First-principles data

## Hf3AlN in Cmcm, temperature: 300
PET-OMAD, anharmonic (SCPH), static frequency at 300 K, on a structure that the potential relaxed and DFT didn't results
lowest static optical phonon frequency at Γ (SCPH, ML potential, 300 K): 82 cm^-1